Computed values

Li4NiNbO6 (C2) by r²SCAN+U => total magnetic moment per formula unit 0.00 μB
monoclinic BaV$_{4}$O$_{8}$ (C2/m) by r²SCAN+U => total magnetic moment per formula unit 6.00 μB
monoclinic TiSi$_{39}$C$_{40}$ (Pm) by HSE06 => total magnetic moment per formula unit 0.00 μB
L21 Co$_{2}$MnSn by r²SCAN+rVV10 => total magnetic moment per formula unit 5.17 μB